[hybrid DFT (HSE06)] C8H14ClGaN6S2 (space group #2): theoretical band gap = 2.27 eV